We ran r²SCAN+rVV10 on Al (111) bonded to MgO (001) (remark: this method failed a lab check: a work of adhesion's change between two substrates) and found that its work of separation is 0.56 J/m², its work of adhesion (at most twice the metal's surface energy) is 0.56 J/m² and its contact angle is 117 degrees. We ran PET-OMat-S (machine-learned potential) on rutile (titania) (at p = 2.5 GPa) and found that its lowest optical phonon at the zone centre (negative if imaginary) is -89.71 cm⁻¹. We ran r²SCAN on potassium metaantimonate (KSbO3) (space group Fd-3m) (temperature: 600 K) and found that its cubic forces at classical thermal displacements percent of harmonic is 21, its four phonon percent of heat carrying phonons scattering is 20 and its tunnelling percent of conductivity is 28. We ran r²SCAN on YIr3B2(0001) (space group P6/mmm) (terminated by a half-occupied layer of YB2, with 3 Ir beneath) and found that its outer atoms move out from slab middle (B) is -0.31 Å and its outer atoms move out from slab middle (Y) is -0.04 Å.